Formula & Symmetry & System & Functional & Remark & Surface energy [J/m2] \\
\hline
C2 Cr3 N1 (21-30) & P-62m, no. 189 & spin-unpolarized & r2SCAN & - & 3.77 \\
Al1 H6 Li3 (12-32) & R-3, no. 148 & - & r2SCAN+rVV10 & - & 0.58 \\
Ba8 Mo1 N24 W7 (-111) & P1, no. 1 & - & r2SCAN & may be polar & 0.60 \\
Ir8 Ni8 Sc6 Si7 (210) & Fm-3m, no. 225 & spin-unpolarized & r2SCAN & - & 1.97 \\